r²SCAN+U predicts that Na4Fe2O5 (space group P2_1/c) has a C44 of 29.8 GPa, a C55 of 34.8 GPa, a C66 of 38.1 GPa, a C15 of 6.2 GPa, a C25 of -8.4 GPa and a C35 of 13.4 GPa.